| crystal | symmetry | functional | result |
|---|---|---|---|
| La₄N₂S₃ | C2/c | PET-OMAD-S (machine-learned potential) | cell volume 831.3 Å³; number of atoms in the cell 36 |
| SnHgPb₂Se₄ | P2/m | DFT (r2SCAN) | unit cell volume 218.7 Å³; number of formula units Z 1 |
| OsSrSi | P4/nmm | DFT (r2SCAN) | volume of the unit cell 150.7 Å³; number of formula units Z 2 |
| GaB₃N₄ | P-43m | r2SCAN+D3(BJ) | volume of the unit cell 57.83 Å³; number of formula units Z 1; volume per atom 7.229 Å³ |
| MgAgZn2Se4 | Fmm2 | SevenNet-l3i5 (machine-learned potential) | conventional cell volume 806.6 Å³; number of atoms in the cell 32 |
| Sn8Si4TeSe5S10 | P1 | r2SCAN+rVV10 | volume of the unit cell 728.3 Å³; number of formula units Z 1; volume per atom 26.01 Å³ |
| OsLuSi₃ | I4mm | DFT-PBEsol | volume of the conventional unit cell (10 atoms) 165.7 Å³; volume per atom 16.57 Å³ |
| VNbMo4 | P-3m1 | PET-OMat-S (machine-learned potential) | unit cell volume (Z = 1) 94.55 Å³; volume per atom 15.76 Å³ |
| Li5TlO4 | P2/m | DFT (r2SCAN) | unit cell volume 96.40 Å³; number of atoms in the cell 10 |
| SnHfO₄ | P4/nbm | DFT-PBEsol | unit cell volume 132.3 Å³; number of atoms in the cell 12 |
| Ti₂Au₂Rb₂PN₃ | Fmm2 | PET-OMAD-S (machine-learned potential) | volume of the conventional unit cell (Z = 4) 935.0 Å³ |
| Cu₅ScS | P4/mmm | DFT-PBEsol | unit-cell volume (Z = 1) 97.60 Å³; volume per atom 13.94 Å³ |
| NbTi₂HfN₄ | P2/m | DFT-PBE | unit cell volume 83.52 Å³; number of atoms in the cell 8 |
| Sr(IO₃)₂·H₂O | C2/c | DFT (r2SCAN) | cell volume V 667.2 Å³; number of atoms in the cell 48 |
| Ag₂MgI₄ | I-42m | PET-MAD-S 1.6 (machine-learned potential) | cell volume (Z = 2) 532.5 Å³ |
| GaCoW₂ | P4/nmm | DFT (r2SCAN) | unit cell volume (8 atoms) 115.8 Å³ |